Calculated properties

| crystal | space group | theory | remark | net magnetic moment [μB per formula unit] |
|---|---|---|---|---|
| Co<sub>2</sub>WNb<sub>3</sub>Ge<sub>3</sub> | No. 38 | HLE17 | another spin order may be lower | 1.33 |
| Nb<sub>2</sub>O | No. 162 | r2SCAN | - | 0.00 |
| SnMnTeO<sub>6</sub> | No. 150 | r²SCAN+U | - | 1.67 |
| Ta<sub>3</sub>TiC | No. 6 | r2SCAN | - | 0.00 |
| Be<sub>12</sub>SiB<sub>6</sub> | No. 156 | r2SCAN | - | 0.00 |
| CoAlIr<sub>4</sub>Pt<sub>6</sub> | No. 38 | PBEsol | not the ground state | 2.48 |
| Bi2MgMnO6 | P21/c | r2SCAN | - | 0.00 |
| Cu<sub>24</sub>Dy<sub>4</sub>LiNa<sub>3</sub>O<sub>32</sub> | No. 204 | r²SCAN+U | 4f moments left out | 0.00 |
| GaPt<sub>5</sub>Mn<sub>2</sub> | No. 65 | r2SCAN | - | 9.25 |
| SnGeClF3 | P213 | r²SCAN+rVV10 | - | 0.00 |
| Pd<sub>2</sub>Lu<sub>7</sub>Te<sub>2</sub> | No. 44 | r2SCAN | - | 0.00 |
| NbCr<sub>2</sub>InTl<sub>2</sub>Se<sub>8</sub> | No. 12 | r2SCAN | - | 0.00 |
| NbTaS<sub>4</sub> | No. 187 | vdW-DF-cx | - | 0.00 |
| Co<sub>3</sub>Fe | No. 225 | r2SCAN | - | 8.57 |
| Sc<sub>9</sub>Te<sub>2</sub> | No. 36 | r2SCAN | - | 0.1 |
| C8H9F8N4NiSb | P4/nmm | r²SCAN+rVV10 | - | 0.00 |
| Rb2NaCrF5 | P4/mmm | r²SCAN+U | - | 0.00 |
| full-Heusler AlFeCo<sub>2</sub> | - | LDA (VWN) | - | 4.86 |
| ZrAlBeBO<sub>6</sub> | No. 2 | r2SCAN | - | 0.00 |
| AlTlZn<sub>7</sub>Ge<sub>7</sub>As<sub>16</sub> | No. 81 | HSE06 | - | 0.00 |
| Sr<sub>2</sub>Se<sub>2</sub>O<sub>7</sub> | No. 2 | r²SCANh | - | 0.00 |
| Pt<sub>4</sub>NdK<sub>4</sub> | No. 87 | r2SCAN | 4f moments left out | 0.00 |
| wurtzite gallium phosphide | No. 186 | PBEsol | - | 0.00 |
| Al<sub>2</sub>Zr<sub>3</sub>C<sub>4</sub> | No. 166 | PBE | - | 0.00 |
| NpCdKBr<sub>6</sub> | No. 163 | r²SCAN+U | - | 4.00 |
| half-Heusler AlLiGe | - | PBE | - | 0.00 |
| brannerite-type magnesium metavanadate | - | r²SCAN+U | - | 0.00 |
| Mn<sub>3</sub>GeC | No. 140 | r2SCAN | - | 1.06 |
| BeKSi | No. 187 | r2SCAN | - | 0.4 |
| Zn<sub>4</sub>Eu<sub>2</sub>Si<sub>3</sub>Ge | No. 38 | PBEsol | another spin order may be lower | 13.81 |
| MnNa<sub>3</sub>Cl<sub>6</sub> | No. 14 | r²SCAN+U | the magnetic order is undecided | 4.0 |
| NiZnTe<sub>3</sub>O<sub>8</sub> | No. 5 | r²SCAN+rVV10 | - | 0.00 |